* ordered NbSe1.5Te0.5 (P-6m2): PBEsol+DMFT electronic heat capacity coefficient γ 11.112 mJ/(mol K²)
* NbW3 (Immm), at 8 GPa: PBEsol+DMFT electronic heat capacity coefficient γ 3.424 mJ/(mol K²)
* Nb4V2C3, (10-10) film, about 9 Å thick ({11-20} on the underlying hexagonal axes), with Hf for the outermost Nb: PBEsol+DMFT electronic heat capacity coefficient γ 17.064 mJ/(mol K²)
* CsCl-type RhIn, +0.5% axial strain in the [111] direction: PBEsol+DMFT electronic heat capacity coefficient γ 4.494 mJ/(mol K²)
* NiAs-type niobium(II) sulfide (NbS), +2% axial strain in the [1-100] direction: PBEsol+DMFT electronic heat capacity coefficient γ 3.654 mJ/(mol K²)
* SrPdPb3 (I4mm): PBEsol+DMFT electronic heat capacity coefficient γ 4.190 mJ/(mol K²)
* Ni7Sn (P-6m2): PBEsol+DMFT electronic heat capacity coefficient γ 100.48 mJ/(mol K²)
* NbCo3NiAg (R3m): PBEsol+DMFT electronic heat capacity coefficient γ 35.274 mJ/(mol K²)
* NbAg4 (I4/m): PBEsol+DMFT electronic heat capacity coefficient γ 20.265 mJ/(mol K²)
* MnIr (Pmma): PBEsol+DMFT electronic heat capacity coefficient γ 6.236 mJ/(mol K²)
* PtPd5GeSi2 (Amm2), (010) surface, 5.6 Å film: PBEsol+DMFT electronic heat capacity coefficient γ 4.518 mJ/(mol K²)
* TiMoCo (P3m1), lattice fixed to that of WMoCo: PBEsol+DMFT electronic heat capacity coefficient γ 15.618 mJ/(mol K²)
* CrCo2 (Fmmm): PBEsol+DMFT electronic heat capacity coefficient γ 14.013 mJ/(mol K²)
* Ca2IrNi3P4 (P-4m2): PBEsol+DMFT electronic heat capacity coefficient γ 16.53 mJ/(mol K²)
* Cr2MoVN4 (P3m1): PBEsol+DMFT electronic heat capacity coefficient γ 15.392 mJ/(mol K²)
* LaLuMn2Al6 (Fm-3m): PBEsol+DMFT electronic heat capacity coefficient γ 10.68 mJ/(mol K²)
* Ca2Cu3PdGe2P2 (C2), +2.4% (001) biaxial strain, out-of-plane dimension fixed: PBEsol+DMFT electronic heat capacity coefficient γ 6.14 mJ/(mol K²)
* Hf2MoCu (P4/mmm): PBEsol+DMFT electronic heat capacity coefficient γ 8.604 mJ/(mol K²)
* NbPd2 (Immm): PBEsol+DMFT electronic heat capacity coefficient γ 4.491 mJ/(mol K²)
* NiPdZn2As2 (P-4m2): PBEsol+DMFT electronic heat capacity coefficient γ 5.232 mJ/(mol K²)
* Co3Ni2 (P4/mmm), +0.75% biaxial strain in the (110) plane: PBEsol+DMFT electronic heat capacity coefficient γ 86.65 mJ/(mol K²)
* Sc2MoAl2Ga (C2/m): PBEsol+DMFT electronic heat capacity coefficient γ 12.798 mJ/(mol K²)
* ordered TiIn0.5Al0.5 (P4/mmm): PBEsol+DMFT electronic heat capacity coefficient γ 5.910 mJ/(mol K²)
* NbAuZn (Cmcm): PBEsol+DMFT electronic heat capacity coefficient γ 6.003 mJ/(mol K²)
* L12 VPt3, +1% axial strain in the [111] direction: PBEsol+DMFT electronic heat capacity coefficient γ 42.76 mJ/(mol K²)
* BaMgNi5P2 (P4/mmm), +0.5% axial strain in the [110] direction: PBEsol+DMFT electronic heat capacity coefficient γ 19.125 mJ/(mol K²)
* Rh5Co (P-3m1), +1% (0001) biaxial strain, out-of-plane dimension fixed: PBEsol+DMFT electronic heat capacity coefficient γ 38.472 mJ/(mol K²)
* Ru3Ga (I4/mmm): PBEsol+DMFT electronic heat capacity coefficient γ 14.616 mJ/(mol K²)
* Co2Al3 (I4/mmm), at 3 GPa: PBEsol+DMFT electronic heat capacity coefficient γ 18.515 mJ/(mol K²)
* TiAl8 (I4/mmm): PBEsol+DMFT electronic heat capacity coefficient γ 13.986 mJ/(mol K²)
* BaSrRu2O6 (Imm2): PBEsol+DMFT electronic heat capacity coefficient γ 71.61 mJ/(mol K²)
* TaTiCo6 (Pmm2): PBEsol+DMFT electronic heat capacity coefficient γ 39.360 mJ/(mol K²)